First-principles data

[r²SCAN] CsNi3Ag5 [P4/nmm] (remark: the magnetic order is undecided): largest atomic moment = 0.81 μB, magnetisation = 0.14 T, size of the spin polarisation at Fermi level = 40 %, lead of parallel spins over the best other order = 0.0 meV per magnetic atom